Calculated properties

Task: estimate the r2SCAN+rVV10 result for PbSn2GeTe4 in Pm.
Answer: ρ$_{calc}$ 6.74 g cm⁻³, ΔE vs. competing phases 45 meV atom⁻¹ and cohesive energy 3.25 eV per atom

Q: What does r2SCAN+rVV10 give for zirconium nitride (ZrN) in P6$_3$/mmc?
A: The ρ$_{calc}$ is 7.28 g cm⁻³, the cohesive energy is 7.42 eV per atom and the density of states at the Fermi energy is 0.102 per eV per atom.
When ZrN (cubic, Fm-3m) is measured, the density is 7.09 g/cm³ (298 K) and the cohesive energy is 7.51 eV per atom (atomization energy from thermochemical data at 298 K).

Task: estimate the r2SCAN meta-GGA result for Ti$_3$V$_3$MoCo intermetallic in Fmm2.
Answer: ρ$_{calc}$ 6.534 g cm⁻³, nearest-neighbor distance averaged over all atoms 2.412 angstrom, lattice parameter a 9.546 angstrom, b-axis length 9.782 angstrom and c-axis length 9.826 angstrom

Task: estimate the r2SCAN meta-GGA result for BaBe$_{13}$ intermetallic in P4/mbm.
Answer: ρ$_{calc}$ 2.66 g cm⁻³, ΔE vs. competing phases 146 meV atom⁻¹, cohesive energy 3.53 eV per atom and density of states at the Fermi energy 0.20 per eV per atom

Task: estimate the r2SCAN meta-GGA result for B6 N6 Zn1 in Cm.
Answer: ρ$_{calc}$ 2.41 g cm⁻³, ΔE vs. competing phases 76 meV atom⁻¹, cohesive energy 6.38 eV per atom and density of states at the Fermi energy 0.03 per eV per atom

Task: estimate the r2SCAN meta-GGA result for Li$_2$Al$_2$S$_3$Se in C2.
Answer: ρ$_{calc}$ 2.448 g cm⁻³, nearest-neighbor distance averaged over all atoms 2.321 angstrom, lattice parameter a 11.73 angstrom, b-axis length 5.616 angstrom, c-axis length 5.678 angstrom and cell angle beta (conventional cell) 118.2 °

Task: estimate the a learned potential result for non-crystalline TaSiLaON (13.7 at.% Ta, 12.9 at.% Si, 10.4 at.% La, 37.8 at.% O and 25.2 at.% N).
Answer: volumetric mass density 6.142 g cm⁻³, number of atoms per unit volume 70.64 atoms/nm³ and average cation CN 5.469

Task: estimate the DFT (PBEsol) result for NbPSe in Immm.
Answer: ρ$_{calc}$ 6.60 g cm⁻³, ΔE vs. competing phases 27 meV atom⁻¹ and density of states at the Fermi energy 0.44 per eV per atom

Task: estimate the r2SCAN meta-GGA result for calcium palladium zinc germanide (Ca$_2$PdZn$_3$Ge$_4$) in P$\bar{4}$m2.
Answer: ρ$_{calc}$ 5.89 g cm⁻³

Task: estimate the HSE06 hybrid DFT result for AgAl2S3I in Cm.
Answer: ρ$_{calc}$ 3.672 g cm⁻³, nearest-neighbor distance averaged over all atoms 2.333 angstrom, lattice parameter a 12.86 angstrom, b-axis length 3.746 angstrom, c-axis length 7.307 angstrom and cell angle beta (conventional cell) 98.63 °

Task: estimate the a learned potential result for amorphous Si81Sr13Ta6 oxide.
Answer: volumetric mass density 2.839 g cm⁻³, number of atoms per unit volume 65.793 atoms/nm³ and average cation CN 4.429

Q: What does r2SCAN meta-GGA give for copper sulfide (Cu$_3$S$_4$) in Fd$\bar{3}$m?
A: The ρ$_{calc}$ is 4.61 g cm⁻³, the ΔE vs. competing phases is 154 meV atom⁻¹, the cohesive energy is 3.45 eV per atom and the density of states at the Fermi energy is 0.87 per eV per atom.

Q: What does r2SCAN meta-GGA give for Sc$_2$Ni$_3$IrSn$_4$ intermetallic in P$\bar{4}$m2?
A: The ρ$_{calc}$ is 8.29 g cm⁻³.

Task: estimate the r2SCAN+rVV10 result for non-crystalline Si-doped HfO$_2$ (13 cation % Si) (remark: a learned potential made the glass).
Answer: volumetric mass density 8.692 g cm⁻³, E-modulus 142.092 GPa, mean coordination of the cations 6.105, avg. bond length 2.066 angstrom and formation energy -3.624 eV per atom

Task: estimate the r2SCAN+U result for Cr2NbO6 in P42/mnm.
Answer: ρ$_{calc}$ 5.21 g cm⁻³, ΔE vs. competing phases 23 meV atom⁻¹ and density of states at the Fermi energy 0.21 per eV per atom

Task: estimate the r2SCAN meta-GGA result for CdAg intermetallic in P4/nmm.
Answer: ρ$_{calc}$ 9.624 g cm⁻³, nearest-neighbor distance averaged over all atoms 2.864 angstrom, lattice parameter a 3.263 angstrom, c-axis length 7.137 angstrom and Cd-site bond length averaged over the 12 nearest neighbours 3.070 angstrom